Computed values

Sc3Au2Zn3 [P-62m] by HSE12s → unit-cell volume (8 atoms) 155.1 Å³
AsGaSe2Te [R3m] by r2SCAN+D3(BJ) → unit cell volume (hexagonal axes) 363.7 Å³, number of formula units Z 3
PbSn2Te3 [Immm, no. 71] by DFT (r2SCAN) → unit-cell volume (Z = 2) 398.4 Å³
Tl3BiTe4 [I4/mmm, no. 139] by PBEsol+D3(BJ) → unit-cell volume 484.5 Å³, number of formula units Z 2
magnesium iron hydride [Fm-3m, no. 225] by DFT (r2SCAN) → unit-cell volume 257.0 Å³, number of formula units Z 4
Sr7Cu8MgO16 [C2/m, no. 12] by HSEsol → cell volume (64 atoms) 794.2 Å³, volume per atom 12.41 Å³
TaCu3 [Fm-3m, no. 225] by BEEF-vdW → cell volume 218.3 Å³, number of atoms in the cell 16
Li2AuSn [F-43m, no. 216] by DFT (PBE) → unit-cell volume 282.1 Å³, number of atoms in the cell 16